With DFT (r2SCAN), we obtain for La6Pd13Cd4 in Im-3m a lightness (L*) of 76, an a* value of -3, a CIELAB b* of 4 and a C* value in CIELAB color space of 5. Calculations on Ba2Pd6InB in R-3m with DFT (r2SCAN) yield a lightness (L*) of 78, an a* value of -1, a CIELAB b* of 4 and a C* value in CIELAB color space of 4. With DFT (r2SCAN), we obtain for Ta2NbAu in Cmmm, #65 a lightness (L*) of 81, an a* value of 5, a CIELAB b* of 8 and a C* value in CIELAB color space of 9. Calculations on Sm2Zn17 in R-3m, #166 with DFT (r2SCAN) yield a lightness (L*) of 81, an a* value of 2, a CIELAB b* of -6 and a C* value in CIELAB color space of 6.